According to r²SCAN, ErU₂O₂S₃ [I4/mmm] has a unit cell volume of 308.8 Å³, a number of formula units Z of 2 and a volume per atom of 19.30 Å³.
According to GGA-PBEsol, TaTiPtAl3 [P-6m2] has a unit cell volume (Z = 2) of 183.8 Å³ and a volume per atom of 15.31 Å³.
According to HSE06+D3, C10H15N3O8 [P1] has a unit cell volume of 306.2 Å³, a number of formula units Z of 1 and a volume per atom of 8.506 Å³.
At the GFN1-xTB (tight binding) level, Al₇N₂P₃As₂ [Imm2] shows a unit cell volume (Z = 2) of 517.2 Å³ and a volume per atom of 18.47 Å³.
According to r²SCAN, ZnTaReON₃ [P4̄m2] has a unit cell volume (Z = 4) of 318.6 Å³.
According to AM05, W3Au [Pm-3n] has a unit cell volume (8 atoms) of 126.1 Å³ and a volume per atom of 15.76 Å³.
At the AM05 level, InGaN2 [P3m1] shows a unit cell volume of 108.8 Å³ and a number of formula units Z of 2.
At the r²SCAN level, Cd3ZnO4 [C2/m] shows a unit cell volume of 194.9 Å³ and a number of formula units Z of 2.
According to r²SCAN, Ba₈RuNb₇O₂₈ [P1] has a unit cell volume of 842.2 Å³, a number of formula units Z of 1 and a volume per atom of 19.14 Å³.
According to r²SCAN, Ba2ZrPbO6 [Fm-3m] has a unit cell volume (40 atoms) of 611.8 Å³.
According to SevenNet-0 (machine-learned potential), NaLiTa2S4 [P-3m1] has a unit cell volume of 136.1 Å³ and a number of formula units Z of 1.
At the GGA-PBEsol level, orthorhombic caesium lead bromide shows a unit cell volume (Z = 4) of 779.4 Å³.
According to GFN1-xTB (tight binding), Al5P2As3 [Imm2] has a unit cell volume of 430.1 Å³, a number of formula units Z of 2 and a volume per atom of 21.50 Å³.
At the r²SCAN+rVV10 level, BaPaWN₄ [P4/nmm] shows a unit cell volume (Z = 2) of 205.8 Å³.
At the r²SCAN level, Ca₃Nb₄O₁₂F₂ [R3̄m] shows a unit cell volume (hexagonal axes) of 850.5 Å³ and a number of formula units Z of 3.
According to r²SCAN, ThAuAl [F4̄3m] has a unit cell volume (Z = 4) of 310.0 Å³.
According to r²SCAN, La2AgCu [Pmn21] has a unit cell volume (Z = 2) of 214.5 Å³.
According to HSE, TiMo [Fd-3m] has a unit cell volume (Z = 8) of 251.9 Å³.
According to GGA-PBE, HfMoO₅ [Pm] has a unit cell volume (7 atoms) of 97.47 Å³.
At the GFN1-xTB (tight binding) level, luzonite-type InGa₃P₄ shows a unit cell volume of 185.1 Å³, a number of atoms in the cell of 8 and a volume per atom of 23.14 Å³.
According to r²SCAN, delafossite AgScO₂ [R3̄m] has a unit cell volume (hexagonal axes, Z = 3) of 165.4 Å³.
According to SevenNet-0 (machine-learned potential), Ca2Al7GaO14 [P1] has a unit cell volume of 310.6 Å³ and a number of atoms in the cell of 24.
According to GGA-PBEsol, InB₃N₄ [P4̄3m] has a unit cell volume (Z = 1) of 63.99 Å³.
At the r²SCAN+rVV10 level, MgSn₅Si₄Se₁₂ [P312] shows a unit cell volume (22 atoms) of 593.1 Å³.
According to r²SCAN, LiScTe₂ [P3m1] has a unit cell volume of 114.3 Å³, a number of formula units Z of 1 and a volume per atom of 28.58 Å³.
According to GGA-PBEsol, chalcopyrite magnesium silicon diphosphide [I4̄2d] has a unit cell volume of 331.4 Å³ and a number of atoms in the cell of 16.
At the MACE-MPA-0+D3(BJ) (machine-learned potential) level, Sb₂GeO₅ [Cmc2₁] shows a unit cell volume (32 atoms) of 462.4 Å³.
According to r²SCAN, Co₂PdSn₄ [R3̄m] has a unit cell volume (hexagonal axes) of 394.6 Å³, a number of atoms in the cell of 21 and a volume per atom of 18.79 Å³.
According to GGA-PBEsol, cubic Laves phase PuPt₂ has a unit cell volume (24 atoms) of 439.0 Å³ and a volume per atom of 18.29 Å³.
According to HSE06+D3, HfZrTiS₃Se₃ [Cm] has a unit cell volume (18 atoms) of 417.2 Å³.
According to PET-OMat-S (machine-learned potential), D0a Cu₃Al has a unit cell volume of 98.83 Å³ and a number of formula units Z of 2.
According to GFN1-xTB (tight binding), Ge₇SnSi₂ [Imm2] has a unit cell volume of 489.8 Å³ and a number of formula units Z of 2.